Experiment gives Be3N2 (P63/mmc) a formation enthalpy of -571.1 kJ/mol (hexagonal, 298.15 K). With the RPA on formation and cohesion (on r²SCAN's orbitals), we obtain for hexagonal Be$_{3}$N$_{2}$ a RPA-calculated E$_{form}$ of -1.19 eV atom⁻¹ and an E$_{coh}$ (RPA) of 5.02 eV atom⁻¹.
Calculations on Ti4Os3Be (space group Im-3m) with the RPA on formation and cohesion (on r²SCAN's orbitals) (remark: from hcp Ti) yield a RPA-calculated E$_{form}$ of -0.57 eV atom⁻¹.